First-principles data

Formula & Space group & Method & HSE06 direct–fundamental gap difference including SOC [eV] & E$_{g}$(HSE06) − E$_{g}$(HSE06+SOC) [eV] \\
\hline
TlBi$_{3}$Te$_{2}$I$_{6}$ & R$\bar{3}$m & HSE06 with spin-orbit coupling & 0.10 & 0.91 \\